{"formula": "tetragonal Al4PNSb2", "sg": "P-4m2", "xc": "r²SCAN", "lowest zone-center optical phonon frequency (negative if imaginary) [cm^-1]": 60.72}
{"formula": "orthorhombic Zr2TaNbGe2", "sg": "Immm", "case": "+3% isotropic strain within the (001) plane", "xc": "HSE06", "lowest zone-center optical phonon frequency (negative if imaginary) [cm^-1]": 111.5}
{"formula": "triclinic MgAs4O8", "sg": "P-1", "xc": "r²SCAN", "lowest zone-center optical phonon frequency (negative if imaginary) [cm^-1]": -200.1}
{"formula": "CsInI2", "sg": "R-3m", "xc": "PET-MAD-S 1.6 (machine-learned potential)", "lowest zone-center optical phonon frequency (negative if imaginary) [cm^-1]": 21.66}
{"formula": "tetragonal Zr2AgCu", "sg": "P4mm", "xc": "PBEsol", "lowest zone-center optical phonon frequency (negative if imaginary) [cm^-1]": 125.0}
{"formula": "trigonal Cr6N", "sg": "P-31m", "case": "in the unit cell of Cr6O", "xc": "PBEsol", "lowest zone-center optical phonon frequency (negative if imaginary) [cm^-1]": 109.3}
{"formula": "rhombohedral Cd3ZnS2Te2", "sg": "R3m", "xc": "PBEsol", "lowest zone-center optical phonon frequency (negative if imaginary) [cm^-1]": 23.68}
{"formula": "orthorhombic KSnH", "sg": "Ama2", "case": "-3% biaxial strain parallel to (001), zero out-of-plane strain", "xc": "LDA", "lowest zone-center optical phonon frequency (negative if imaginary) [cm^-1]": 48.26}